Computed values

With r2SCAN+rVV10, we obtain for orthorhombic Li10Tl2S7 in Pmm2 a cell volume (19 atoms) of 338.8 Å³.
Calculations on monoclinic In2Al5 in C2/m with PET-OMat-S (machine-learned potential) yield a cell volume of 283.3 Å³, a number of formula units Z of 2 and a volume per atom of 20.24 Å³.
With GGA-PBEsol, we obtain for tetragonal ordered PbS0.25Se0.75 in I4/mmm a unit cell volume of 884.6 Å³ and a number of atoms in the cell of 32.
With GGA-PBEsol, we obtain for cubic SnP2 in Pa-3 a volume of the unit cell (Z = 4) of 249.4 Å³ and a volume per atom of 20.78 Å³.
With r2SCAN meta-GGA, we obtain for monoclinic RbOH·H2O in Cm a unit cell volume (12 atoms) of 139.9 Å³.
With PBEsol+D3(BJ), we obtain for orthorhombic Hg2MgO3 in Cmc21 a cell volume of 361.1 Å³ and a number of formula units Z of 4.
Calculations on trigonal TaNbN in P-3m1 with r2SCAN meta-GGA yield a volume of the unit cell (Z = 2) of 81.01 Å³ and a volume per atom of 13.50 Å³.
Calculations on orthorhombic Ga4As3P in Pmm2 with r2SCAN meta-GGA yield a volume of the conventional unit cell of 176.6 Å³ and a number of formula units Z of 1.
With RPBE, we obtain for trigonal GaAlSb2 in P3m1 a unit cell volume of 123.6 Å³ and a number of formula units Z of 1.
With GGA-PBE, we obtain for Cr3Si-type V3Ni a unit cell volume (Z = 2) of 101.7 Å³.
With GGA-PBE, we obtain for wurtzite gallium(III) nitride a volume of the unit cell (4 atoms) of 47.03 Å³.
Calculations on BePb2SnTe4 in P2/m with r2SCAN meta-GGA yield a volume of the unit cell of 242.6 Å³ and a number of formula units Z of 1.
Calculations on triclinic Y7Zr8VN16 in P-1 with r2SCAN meta-GGA yield a unit cell volume of 413.4 Å³ and a number of atoms in the cell of 32.
With GGA-PBEsol, we obtain for cubic K2NbBiO6 in Fm-3m a conventional cell volume of 541.7 Å³ and a number of atoms in the cell of 40.
Calculations on Co4Ni3Pt2Cu in Cm with EAM (force field) yield a unit cell volume (Z = 2) of 230.2 Å³.
Calculations on Ti4Be3Si3 in P21/m with r2SCAN meta-GGA yield a unit cell volume (20 atoms) of 260.0 Å³ and a volume per atom of 13.00 Å³.